DFT results

Task: estimate the r2SCAN result for BaPdLiGa (R3m).
Answer: density 5.408 g/cm³, mean distance to the nearest neighbour 2.732 Å, lattice constant a 4.484 Å, lattice constant c 16.95 Å and mean distance from the Li site to its 6 nearest neighbours 2.671 Å

Task: estimate the r2SCAN result for Ba5Sr (Cmmm).
Answer: density 3.31 g/cm³

Task: estimate the r2SCAN result for Na3Au2Sn (Fd-3m).
Answer: density 6.82 g/cm³, energy above competing phases 82 meV/atom, cohesive energy 2.50 eV/atom and states at Fermi level 0.51 per eV per atom

Q: What does r2SCAN give for TiAl4C4 (P-3m1)?
A: The density is 3.38 g/cm³, the energy above competing phases is 64 meV/atom, the cohesive energy is 5.83 eV/atom and the states at Fermi level is 0.16 per eV per atom.